First-principles data

According to r²SCAN, Li2RuSiSr (Cmcm, No. 63) has an A({001})/A_total from the Wulff construction of 6 %.